| formula | symmetry | case | theory | index of refraction at λ = 1550 nm (if hν is below the direct bandgap) | birefringence at 1550 nm (if below the direct band gap) |
|---|---|---|---|---|---|
| RbB5C | No. 6 | gap: G0W0, wavelength: 1550, thickness: 500 | r2SCAN with independent particles and G0W0's gap, at 1550 nm | 2.42 | 0.023 |
| Li3AuS2 | P42/mcm | gap: HSE06, wavelength: 1550, thickness: 500 | r2SCAN with independent particles and HSE06's gap, at 1550 nm | 2.26 | 0.002 |